Q: What does HSE06 give for Sr₂FeSbO₆ (I4/m, no. 87)?
A: The ion-clamped dielectric constant is 4.26, the n is 2.06, the double refraction is 0.021, the sub-bandgap reflectance is 0.121 and the electronic contribution to the polarizability is 15.5 Å³ per formula unit.

Q: What does HSE06 give for Sr3W2O9 (C2/c)?
A: The ion-clamped dielectric constant is 4.02, the lowest optical phonon frequency ω_opt(Γ) is 26 1/cm and the wavenumber of the highest vibrational mode at the Brillouin zone center with TO–LO splitting is 918 1/cm.

Q: What does HSE06 give for La₆UO₁₂ (R3̄, no. 148)?
A: The ion-clamped dielectric constant is 3.98, the n is 2.00, the double refraction is 0.055, the sub-bandgap reflectance is 0.110 and the electronic contribution to the polarizability is 37.7 Å³ per formula unit.

Task: estimate the HSE06 result for BaBiBS4 (C2/m).
Answer: ion-clamped dielectric constant 5.57, n 2.36, double refraction 0.555, sub-bandgap reflectance 0.164 and electronic contribution to the polarizability 25.8 Å³ per formula unit

Q: What does r2SCAN and r2SCAN+rVV10 give for skippenite (Bi₂TeSe₂) (R3̄m, no. 166)?
A: The ion-clamped dielectric constant is 18.8, the ionic dielectric constant ε_ion is 54.5, the n is 4.34, the double refraction is 1.028, the sub-bandgap reflectance is 0.391 and the electronic contribution to the polarizability is 31.6 Å³ per formula unit.

Task: estimate the r2SCAN+U and HSE06 result for ZnCrTi(PO₄)₃ (R3c, no. 161).
Answer: ion-clamped dielectric constant 3.24, ionic dielectric constant ε_ion 7.39, n 1.80, double refraction 0.019, sub-bandgap reflectance 0.082 and electronic contribution to the polarizability 21.9 Å³ per formula unit

Task: estimate the HSE06 result for Mg₂HgZnSe₄ (I4̄2m, no. 121).
Answer: ion-clamped dielectric constant 5.66, n 2.38, double refraction 0.072, sub-bandgap reflectance 0.166 and electronic contribution to the polarizability 29.9 Å³ per formula unit

Task: estimate the r2SCAN and HSE06 result for Ca₂RhF₈ (C2/m, no. 12).
Answer: ion-clamped dielectric constant 2.45, ionic dielectric constant ε_ion 3.96, n 1.56, double refraction 0.074, sub-bandgap reflectance 0.048 and electronic contribution to the polarizability 11.5 Å³ per formula unit